Computed values

## K2SbAs3Te2 (#2)
r2SCAN+rVV10 results
theoretical density: 4.33 g/cm3
cohesive energy (E_coh): 2.87 eV/atom

## CaSb2O4 (#139)
r2SCAN+rVV10 results
theoretical density: 5.43 g/cm3
decomposition energy (negative if stable): 51 meV atom⁻¹
cohesive energy (E_coh): 4.77 eV/atom

## lithium copper antimonide LiCuSb (#166)
r2SCAN results
theoretical density: 5.85 g/cm3
decomposition energy (negative if stable): 26 meV atom⁻¹
cohesive energy (E_coh): 3.00 eV/atom
density of states at the Fermi level: 0.38 per eV per atom

## MnSbO4 (#14)
r2SCAN+U results
theoretical density: 6.06 g/cm3
decomposition energy (negative if stable): 19 meV atom⁻¹

## vanadium oxide V4O7 (#160)
PBE results
theoretical density: 3.79 g/cm3
decomposition energy (negative if stable): 68 meV atom⁻¹
cohesive energy (E_coh): 6.21 eV/atom
density of states at the Fermi level: 0.22 per eV per atom
experimental value: V4O7 (triclinic, P-1): cohesive energy 6.0567 eV per atom (0 K)

## potassium copper magnesium selenide KCuMgSe2 (#119)
r2SCAN results
theoretical density: 3.99 g/cm3
cohesive energy (E_coh): 3.41 eV/atom

## Sr-Cd-Ga compound SrCdGa (#187)
r2SCAN results
theoretical density: 5.54 g/cm3
decomposition energy (negative if stable): 57 meV atom⁻¹
cohesive energy (E_coh): 2.34 eV/atom
density of states at the Fermi level: 0.43 per eV per atom

## mercury cadmium oxide HgCd3O4 (#5)
r2SCAN results
theoretical density: 9.02 g/cm3
decomposition energy (negative if stable): 17 meV atom⁻¹
cohesive energy (E_coh): 2.92 eV/atom